Computed values

Q: What does DFT-LDA give for Cu5Si in C2/m?
A: The density of states within about 0.2 eV of the Fermi energy is 0.292 states/eV per atom.